DFT results

Crystal, Symmetry, Functional, Remark, Result
SnGe7, Pmm2, GFN1-xTB (tight binding), -, conventional cell volume 403.6 Å³; number of formula units Z 2; volume per atom 25.22 Å³
CeB6, Pm-3m, DFT-r2SCAN, -, volume of the unit cell 69.81 Å³; number of formula units Z 1
IrAl2, Immm, DFT-PBEsol, -, unit-cell volume 83.91 Å³; number of atoms in the cell 6
alpha-GeTe, -, DFT-r2SCAN, -, cell volume V (hexagonal axes) 165.8 Å³; number of formula units Z 3; volume per atom 27.64 Å³
Bi2RuFeO6, R3, DFT-PBEsol, doubtful, "volume of the unit cell (hexagonal axes, Z = 3) 363.2 Å³"
CrNi3Zn2, P4/mmm, AM05, -, unit cell volume (Z = 1) 66.93 Å³
Fe2C, I4/mcm, PET-OMat-S (machine-learned potential), -, unit cell volume (Z = 4) 104.7 Å³; volume per atom 8.721 Å³
Cu3CdSn2O6, P4mm, r²SCAN+rVV10, -, volume of the unit cell (12 atoms) 152.5 Å³
TbMoFe11, Imm2, DFT-r2SCAN, -, volume of the conventional unit cell 347.9 Å³; number of formula units Z 2; volume per atom 13.38 Å³
Al5PAs4, Imm2, optB88-vdW, -, conventional cell volume 459.7 Å³; number of atoms in the cell 20
CaAuInGa, Cmc21, DFT-PBEsol, -, unit cell volume (Z = 4) 338.4 Å³; volume per atom 21.15 Å³
Sr2Zn4AlSn3, P-4m2, DFT-r2SCAN, -, conventional cell volume 231.9 Å³; number of atoms in the cell 10
Ca6CTeCl6, P4/mmm, DFT-r2SCAN, -, volume of the conventional unit cell (14 atoms) 372.6 Å³
Rb2PbCl6, Fm-3m, BLYP, -, unit cell volume 1251 Å³; number of formula units Z 4
infinite-layer SrCuO2, P4/mmm, DFT-r2SCAN, -, conventional cell volume 52.62 Å³; number of atoms in the cell 4
In2GaN2As, P3m1, DFT-r2SCAN, -, cell volume 106.4 Å³; number of atoms in the cell 6